r2SCAN with HSE06 band edges gives a substitutional Al impurity at the Sn site (AlSn) in monoclinic dicopper tin trisulfide (in the growth limit that most favours this defect) (remark: further charges may be stable) an energy of defect formation with the Fermi level at the gap centre of 0.36 eV. r2SCAN+rVV10 with HSE06 band edges predicts that a Cu-on-In antisite defect (CuIn) in tetragonal CuInGeSe<sub>4</sub> (space group I-4) (in the growth limit that most favours this defect) (remark: further charges may be stable) has an energy of defect formation with the Fermi level at the gap centre of 0.53 eV. r2SCAN with HSE06 band edges predicts that a Ga-site vacancy (VGa) in orthorhombic SrLaGa<sub>3</sub>O<sub>7</sub> (space group Cmm2) (Wyckoff site 4e at 0, 0.36, 0.54, growth conditions giving the lowest defect formation energy) has an energy of defect formation with the Fermi level at the gap centre of 3.78 eV. r2SCAN with HSE06 band edges gives a Mg-site vacancy (VMg) in orthorhombic ordered Mg<sub>0.75</sub>Hg<sub>0.25</sub>S (space group Pmn2<sub>1</sub>) (4b (0.25 0.67 0.0), allowed μ<sub>i</sub> giving the lowest defect E<sub>form</sub>) (remark: further charges may be stable) an energy of defect formation with the Fermi level at the gap centre of 2.17 eV. r2SCAN with HSE06 band edges gives an As-on-Al antisite defect (AsAl) in luzonite Ga<sub>0.75</sub>Al<sub>0.25</sub>As (space group P-43m) (in the growth limit that most favours this defect) an energy of defect formation with the Fermi level at the gap centre of 1.56 eV. r2SCAN with HSE06 band edges predicts that a substitutional F impurity at the S site (FS) in zinc blende cadmium sulphide (in the growth limit that most favours this defect) (remark: further charges may be stable) has an energy of defect formation with the Fermi level at the gap centre of 0.38 eV. r2SCAN with HSE06 band edges predicts that an Al-site vacancy (VAl) in double perovskite strontium aluminum niobate (in the growth limit that most favours this defect) (remark: further charges may be stable) has an energy of defect formation with the Fermi level at the gap centre of 2.21 eV. r2SCAN with HSE06 band edges predicts that a S-site vacancy (VS) in tetragonal BaLa<sub>2</sub>ZnS<sub>5</sub> (space group I4/mcm) (4c site (0, 0, 0), most favorable growth conditions for this defect) (remark: further charges may be stable) has an energy of defect formation with the Fermi level at the gap centre of -0.30 eV. r2SCAN with HSE06 band edges gives a substitutional F impurity at the O site (FO) in perovskite YGaO<sub>3</sub> (space group Pnma) (8d site (0.2, 0.55, 0.7), growth conditions most favorable to the defect) an energy of defect formation with the Fermi level at the gap centre of 0.10 eV. r2SCAN with HSE06 band edges predicts that a substitutional N impurity at the C site (NC) in rhombohedral boron carbide (6c site (0, 0, 0.11), most favorable growth conditions for this defect) has an energy of defect formation with the Fermi level at the gap centre of 2.73 eV. r2SCAN with HSE06 band edges gives a native S interstitial (S<sub>i</sub>) in trigonal yttrium oxysulphide (in the growth limit that most favours this defect) (remark: further charges may be stable) an energy of defect formation with the Fermi level at the gap centre of 3.44 eV. r2SCAN with HSE06 band edges predicts that a substitutional F impurity at the S site (FS) in monoclinic RuPS (space group P2<sub>1</sub>/c) (in the growth limit that most favours this defect) has an energy of defect formation with the Fermi level at the gap centre of 2.17 eV. r2SCAN with HSE06 band edges predicts that Ca vacancy in NaCa2IO6 (space group P21/c) (in equilibrium with the phases into which the crystal would decompose) has an energy of defect formation with the Fermi level at the gap centre of 3.03 eV. r2SCAN with HSE06 band edges gives a P-site vacancy (VP) in tetragonal B<sub>2</sub>AsP (space group P-4m2) (in the growth limit that most favours this defect) (remark: further charges may be stable) an energy of defect formation with the Fermi level at the gap centre of 3.70 eV. r2SCAN with HSE06 band edges predicts that an Al-site vacancy (VAl) in rhombohedral Al<sub>3</sub>O<sub>3</sub>N (space group R-3m) (Wyck. 3a, frac. coords. 0 0 0, most defect-favoring growth limit) (remark: further charges may be stable) has an energy of defect formation with the Fermi level at the gap centre of 2.87 eV. r2SCAN with HSE06 band edges gives an Ag-site vacancy (VAg) in tetragonal AgHg<sub>2</sub>AlS<sub>4</sub> (space group I-42m) (in the growth limit that most favours this defect) (remark: further charges may be stable) an energy of defect formation with the Fermi level at the gap centre of 0.45 eV. r2SCAN with HSE06 band edges predicts that an O-site vacancy (VO) in triclinic Ag<sub>10</sub>Si<sub>4</sub>O<sub>13</sub> (space group P-1) (2i site, fractional coordinates 0.02, 0.79, 0.12, in equilibrium with the competing phases the host would decompose into) (remark: further charges may be stable) has an energy of defect formation with the Fermi level at the gap centre of 3.00 eV. r2SCAN+rVV10 with HSE06 band edges predicts that a Ge-on-Pd antisite defect (GePd) in monoclinic PdGeO<sub>4</sub> (space group C2/m) (atomic chemical potentials pinned by the products of host decomposition) has an energy of defect formation with the Fermi level at the gap centre of 0.54 eV. r2SCAN+rVV10 with HSE06 band edges predicts that a Zn-site vacancy (VZn) in orthorhombic ordered Mg<sub>0.5</sub>Zn<sub>0.5</sub>Se (space group Pmn2<sub>1</sub>) (in the growth limit that most favours this defect) has an energy of defect formation with the Fermi level at the gap centre of 1.42 eV. r2SCAN with HSE06 band edges gives a substitutional Nd impurity at the Na site (NdNa) in tetragonal Rb<sub>2</sub>NaHoF<sub>6</sub> (space group I4/m) (in the growth limit that most favours this defect) an energy of defect formation with the Fermi level at the gap centre of -3.76 eV. r2SCAN with HSE06 band edges predicts that a H interstitial (H<sub>i</sub>) in orthorhombic Ba<sub>4</sub>PtTi<sub>2</sub>O<sub>10</sub> (space group Cmce) (in the growth limit that most favours this defect) has an energy of defect formation with the Fermi level at the gap centre of 0.91 eV. r2SCAN with HSE06 band edges predicts that a Ga-on-Sr antisite defect (GaSr) in tetragonal Sr<sub>2</sub>GaNbO<sub>6</sub> (space group I4/m) (in the growth limit that most favours this defect) has an energy of defect formation with the Fermi level at the gap centre of 1.75 eV. r2SCAN+rVV10 with HSE06 band edges gives an O-site vacancy (VO) in tetragonal CdMoTeO<sub>6</sub> (cadmium telluromolybdate) (space group P-42<sub>1</sub>m) (Wyckoff site 4e at 0.18, 0.68, 0.43, growth conditions giving the lowest defect formation energy) an energy of defect formation with the Fermi level at the gap centre of 0.73 eV. r2SCAN with HSE06 band edges predicts that O on P's site in SrSi7P10 (space group P1) (site 1a at 0.55 0.16 0.91, in the growth that favours it most) has an energy of defect formation with the Fermi level at the gap centre of 0.50 eV.